Calculated properties

Mg3Zn3S5Se (P1, no. 1) was studied in DFT-HSE06, where its unit cell volume equals 261.6 Å³ and its number of atoms in the cell equals 12.

Nb4WAl (C2/m) was studied in PET-OMat-S (machine-learned potential), where its unit cell volume equals 211.9 Å³, its number of atoms in the cell equals 12 and its volume per atom equals 17.66 Å³.

KAg2F7 (C2/c, no. 15) was studied in DFT-r2SCAN, where its unit cell volume (Z = 4) equals 597.6 Å³.

Na2MgCd (P6_3/mmc, no. 194) was studied in PET-MAD-S 1.6 (machine-learned potential), where its unit cell volume equals 221.9 Å³ and its number of atoms in the cell equals 8.

Sn2GeSi (I-42d) was studied in HSEsol, where its unit cell volume equals 434.6 Å³ and its number of atoms in the cell equals 16.

Within DFT-r2SCAN, Ba3W2O9 (P6_3/mmc, no. 194) is found to have a unit cell volume of 415.2 Å³, a number of atoms in the cell of 28 and a volume per atom of 14.83 Å³.

LiReAl2 (I4/mmm) was studied in DFT-r2SCAN, where its unit cell volume (Z = 2) equals 109.1 Å³.

Within DFT-r2SCAN, LiFeF4 (Cmmm) is found to have a unit cell volume of 129.3 Å³ and a number of atoms in the cell of 12.

L12 ScPt3 was studied in vdW-DF-cx, where its unit cell volume (4 atoms) equals 62.08 Å³ and its volume per atom equals 15.52 Å³.

Within MACE-MPA-0 (machine-learned potential), Pb2ZrSnO6 (P4/mmm, no. 123) is found to have a unit cell volume (Z = 1) of 144.3 Å³.

LiLaW2O8 (I-4, no. 82) was studied in PET-OMAD-S (machine-learned potential), where its unit cell volume equals 324.2 Å³ and its number of atoms in the cell equals 24.

Rb2CuTaTe4 (Fddd, no. 70) was studied in r2SCAN+rVV10, where its unit cell volume (Z = 8) equals 2309 Å³.